First-principles data

Within r2SCAN+rVV10, C18H19BrO2 (P21) is found to have an average Bader volume of C of 8.8 Å^3, an average Bader volume of H of 6.5 Å^3, an average Bader volume of O of 15.9 Å^3 and an average Bader volume of Br of 38.8 Å^3. Within r2SCAN+rVV10, monoclinic BiBa6Se2Br3 (C2/m) is found to have an average Bader volume of Ba of 30.6 Å^3, an average Bader volume of Bi of 57.3 Å^3, an average Bader volume of Se of 43.0 Å^3 and an average Bader volume of Br of 41.5 Å^3. monoclinic OsCd2K3O6 (C2/m) was studied in r2SCAN, where its average Bader volume of K equals 17.4 Å^3, its average Bader volume of Cd equals 15.2 Å^3, its average Bader volume of Os equals 11.1 Å^3 and its average Bader volume of O equals 13.3 Å^3. tetragonal Co2K6O5 (P42/mnm) was studied in r2SCAN+U, where its average Bader volume of K equals 21.0 Å^3, its average Bader volume of Co equals 17.3 Å^3 and its average Bader volume of O equals 18.9 Å^3. rhombohedral Al3LiK2F12 (R-3m) was studied in r2SCAN, where its average Bader volume of K equals 22.9 Å^3, its average Bader volume of Li equals 3.0 Å^3, its average Bader volume of Al equals 3.0 Å^3 and its average Bader volume of F equals 14.6 Å^3. Within r2SCAN+rVV10, C10H20CuN2O4 (P1) is found to have an average Bader volume of N of 11.7 Å^3, an average Bader volume of H of 5.8 Å^3, an average Bader volume of Cu of 10.4 Å^3, an average Bader volume of C of 7.5 Å^3 and an average Bader volume of O of 14.7 Å^3. epsilon-gallium telluride was studied in r2SCAN+rVV10, where its average Bader volume of Ga equals 20.0 Å^3 and its average Bader volume of Te equals 40.7 Å^3. orthorhombic AlPd2Ca6 (Immm) was studied in r2SCAN, where its average Bader volume of Ca equals 19.1 Å^3, its average Bader volume of Pd equals 46.5 Å^3 and its average Bader volume of Al equals 54.2 Å^3. trigonal AlGa8Zn6 (P-31m) was studied in r2SCAN, where its average Bader volume of Zn equals 16.5 Å^3, its average Bader volume of Ga equals 19.0 Å^3 and its average Bader volume of Al equals 14.6 Å^3. trigonal ordered PtSb0.5As0.5 (P3m1) was studied in r2SCAN, where its average Bader volume of Pt equals 21.1 Å^3, its average Bader volume of Sb equals 23.7 Å^3 and its average Bader volume of As equals 19.9 Å^3. Within r2SCAN, La2ScPt4Sn3 (P-4m2) is found to have an average Bader volume of La of 23.2 Å^3, an average Bader volume of Sc of 11.8 Å^3, an average Bader volume of Pt of 27.0 Å^3 and an average Bader volume of Sn of 20.5 Å^3. tetragonal Pd4B (I41/amd) was studied in r2SCAN, where its average Bader volume of Pd equals 15.7 Å^3 and its average Bader volume of B equals 6.0 Å^3. Within r2SCAN, tetragonal Al3Pt4Sr2Ge (P-4m2) is found to have an average Bader volume of Sr of 17.5 Å^3, an average Bader volume of Pt of 30.4 Å^3, an average Bader volume of Al of 7.6 Å^3 and an average Bader volume of Ge of 17.2 Å^3. Within r2SCAN, hexagonal CoLa3SiS7 (P63) is found to have an average Bader volume of La of 20.6 Å^3, an average Bader volume of Co of 11.8 Å^3, an average Bader volume of Si of 5.4 Å^3 and an average Bader volume of S of 26.8 Å^3. cubic Na2CsGe17 (Fd-3m) was studied in r2SCAN, where its average Bader volume of Cs equals 39.6 Å^3, its average Bader volume of Na equals 10.7 Å^3 and its average Bader volume of Ge equals 24.1 Å^3. Within r2SCAN, monoclinic Au2PdRhSr8 (P2/m) is found to have an average Bader volume of Sr of 29.3 Å^3, an average Bader volume of Rh of 61.2 Å^3, an average Bader volume of Pd of 57.5 Å^3 and an average Bader volume of Au of 60.1 Å^3. Within r2SCAN+rVV10, monoclinic NbS4I (C2/c) is found to have an average Bader volume of Nb of 12.1 Å^3, an average Bader volume of S of 25.2 Å^3 and an average Bader volume of I of 42.0 Å^3. Within r2SCAN, C15 Pt2Na (Fd-3m) is found to have an average Bader volume of Na of 8.3 Å^3 and an average Bader volume of Pt of 22.3 Å^3. tetragonal Cs3SrCu2S7C7N7 (I-42m) was studied in r2SCAN, where its average Bader volume of Cs equals 38.3 Å^3, its average Bader volume of Sr equals 17.2 Å^3, its average Bader volume of Cu equals 14.3 Å^3, its average Bader volume of C equals 11.1 Å^3, its average Bader volume of N equals 20.9 Å^3 and its average Bader volume of S equals 28.3 Å^3. Within r2SCAN+U+rVV10, KSr3Cu4Cl12 (R32) is found to have an average Bader volume of K of 23.0 Å^3, an average Bader volume of Sr of 19.1 Å^3, an average Bader volume of Cu of 18.8 Å^3 and an average Bader volume of Cl of 35.9 Å^3. Within r2SCAN+rVV10, monoclinic ordered Cs0.6Rb0.4Br (C2/m) is found to have an average Bader volume of Cs of 40.6 Å^3, an average Bader volume of Rb of 30.4 Å^3 and an average Bader volume of Br of 48.7 Å^3. tetragonal PZT 25/75 (I4mm) was studied in r2SCAN, where its average Bader volume of Pb equals 20.1 Å^3, its average Bader volume of Zr equals 10.1 Å^3, its average Bader volume of Ti equals 7.3 Å^3 and its average Bader volume of O equals 13.0 Å^3. Within r2SCAN, YScCu3 (Cmcm) is found to have an average Bader volume of Y of 15.5 Å^3, an average Bader volume of Sc of 12.6 Å^3 and an average Bader volume of Cu of 20.6 Å^3. Within r2SCAN+U, monoclinic vanadium ferrite (C2/m) is found to have an average Bader volume of Fe of 9.3 Å^3, an average Bader volume of V of 7.7 Å^3 and an average Bader volume of O of 12.2 Å^3.